Computed values

CaMgTe<sub>2</sub> [P-4m2, No. 115] by DFT (PBEsol) → volume of the unit cell 152.1 Å³, number of formula units Z 1
HfTiZn<sub>4</sub> [F-43m, No. 216] by r2SCAN meta-GGA → cell volume 371.0 Å³, number of atoms in the cell 24
TaCoRhPd [Pmmm, No. 47] by r2SCAN meta-GGA → unit cell volume (4 atoms) 56.04 Å³
CsCuO [Cmcm, No. 63] by HSE06 hybrid DFT → unit-cell volume 323.6 Å³, number of formula units Z 4
IrCoAl<sub>2</sub> [P4/mmm, No. 123] by MACE-MPA-0 (machine-learned potential) → volume of the unit cell 50.76 Å³, number of atoms in the cell 4
MoW<sub>5</sub>Si<sub>2</sub> [P-4m2, No. 115] by r2SCAN-L → volume of the unit cell 119.7 Å³, number of formula units Z 1
half-Heusler ScPtSb by r2SCAN meta-GGA → cell volume V (Z = 4) 256.8 Å³
CoPt<sub>3</sub>Se<sub>6</sub> [R-3, No. 148] by OFR2 → conventional cell volume (hexagonal axes) 594.2 Å³, number of atoms in the cell 30
1T-HfTe<sub>2</sub> by rVV10 → unit cell volume (Z = 1) 94.03 Å³
body-centered cubic Ar by HSE06+D3 → unit cell volume (2 atoms) 89.24 Å³
Ba<sub>2</sub>AgCu [R3m, No. 160] by DFT (PBEsol) → unit cell volume (hexagonal axes, 12 atoms) 438.2 Å³
Ta3Nb2MoC6 [P3m1] by r2SCAN meta-GGA → unit cell volume 132.7 Å³, number of formula units Z 1, volume per atom 11.06 Å³
V<sub>5</sub>Re<sub>6</sub>Si [Cmmm, No. 65] by MACE-MPA-0 (machine-learned potential) → conventional cell volume 332.7 Å³, number of formula units Z 2
Au<sub>2</sub>Te<sub>2</sub>S [C2/m, No. 12] by DFT (PBEsol) → conventional cell volume 515.5 Å³, number of atoms in the cell 20
SrAuP [P6<sub>3</sub>/mmc, No. 194] by DFT (PBEsol) → cell volume V 134.9 Å³, number of atoms in the cell 6
KLiBe<sub>2</sub>Bi<sub>2</sub> [P-3m1, No. 164] by DFT (PBEsol) → cell volume 136.9 Å³, number of formula units Z 1
CsNaHfF<sub>6</sub> [Amm2, No. 38] by HSE06 hybrid DFT → unit cell volume (Z = 2) 335.0 Å³
KO<sub>3</sub>Br [R3m, No. 160] by PET-OMat-S (machine-learned potential) → volume of the unit cell (hexagonal axes) 283.9 Å³, number of formula units Z 3
LaNiSi<sub>2</sub> [Cmcm, No. 63] by PET-OMat-S (machine-learned potential) → volume of the unit cell (16 atoms) 288.2 Å³
InAlO3 [R3c] by MACE-MPA-0 (machine-learned potential) → conventional cell volume (hexagonal axes) 316.6 Å³, number of atoms in the cell 30, volume per atom 10.55 Å³
Nb<sub>5</sub>CoZn<sub>4</sub> [P4/mmm, No. 123] by r2SCAN meta-GGA → unit-cell volume 156.1 Å³, number of atoms in the cell 10
Ti<sub>3</sub>TaGe<sub>2</sub>C<sub>2</sub> [P3m1, No. 156] by r2SCAN meta-GGA → unit cell volume 107.8 Å³, number of atoms in the cell 8
Ti<sub>7</sub>Te<sub>12</sub> [P-1, No. 2] by r2SCAN+rVV10 → unit cell volume (Z = 2) 1004 Å³, volume per atom 26.42 Å³
GeSiO<sub>4</sub> [I-4, No. 82] by r2SCAN meta-GGA → unit cell volume 183.1 Å³, number of atoms in the cell 12, volume per atom 15.26 Å³
Y2AgSn [Fm-3m] by rev-vdW-DF2 → volume of the unit cell 402.6 Å³, number of atoms in the cell 16
Pt<sub>2</sub>S<sub>3</sub>Te [P3m1, No. 156] by rVV10 → unit cell volume 124.5 Å³, number of formula units Z 1
CsBF<sub>4</sub> [P4<sub>2</sub>/nmc, No. 137] by r2SCAN meta-GGA → cell volume 220.3 Å³, number of formula units Z 2
Y2Sc4InGaN8 [Pm] by PET-OMAD-S+D3(BJ) (machine-learned potential) → cell volume 185.4 Å³, number of atoms in the cell 16
Al<sub>4</sub>S<sub>2</sub>Se<sub>3</sub>Te [Pm, No. 6] by r2SCAN+D3(BJ) → volume of the conventional unit cell 224.0 Å³, number of formula units Z 1, volume per atom 22.40 Å³
Gd6NiTe2 [P-62m] by r2SCAN meta-GGA → unit cell volume (9 atoms) 247.4 Å³
LuHfNbO6 [P312] by r2SCAN meta-GGA → unit cell volume 110.2 Å³, number of atoms in the cell 9, volume per atom 12.25 Å³
MoNiSi [F-43m, No. 216] by DFT (PBEsol) → volume of the conventional unit cell 169.9 Å³, number of formula units Z 4